Task: estimate the r2SCAN, at 300 K with vibrations result for Ge2HfNi3 [No. 12].
Answer: phonon-corrected volume V at 300 K from the r2SCAN meta-GGA 13.82 A^3/atom